DFT results

1. orthorhombic NbMn2B4 (space group Immm): r2SCAN maximum local magnetic moment 2.37 Bohr magnetons, magnetization 0.88 T, magnitude of the spin polarisation P at the Fermi energy 26 %, energy by which FM order is favored over the best competing order 61 meV per magnetic atom
2. tetragonal Nb2Co3NiSi4 (space group P-4m2): vdW-DF-cx (remark: doubtful: it includes the strain energy of another functional's geometry) E_form -0.6 eV atom⁻¹
3. trigonal Co3Pt2 (space group P-3m1): SOGGA11 magnetization M 1.1 Bohr magnetons per atom
4. trigonal KAlVCl6 (space group P-31c): r2SCAN+U+rVV10 energy above the ground-state hull 46 meV atom⁻¹, ρ_calc 2.37 g cm⁻³
5. rock salt ErS: r2SCAN unscreened free-carrier plasma energy ħω_p 7.28 eV, first (lowest) plasmon energy 3.22 eV, spectral width of the transmission window above the plasmon 0.00 eV, LSPR quality factor −ε′/ε″ (λ = 633 nm) 4.8, solar absorptivity of the opaque material 18 %, luminous transmittance of a 10 nm thick film 74 %
6. amorphous In80Sn20 oxide: r2SCAN+rVV10 (remark: a learned potential made the glass; this method failed its lab check; its conductivities tend to be low) 600 K thermal conductivity by the Allen-Feldman (AF) method 0.880 W/m·K
7. tetragonal Sc3RhAu2 (space group P4/mmm): vdW-DF3-opt2 (remark: doubtful: it includes the strain energy of another functional's geometry) E_form -0.9 eV atom⁻¹
8. Sc6MgIn (space group P4/mmm): r2SCAN magnetization 0.23 T, spin polarization of the density of states at the Fermi level 55 %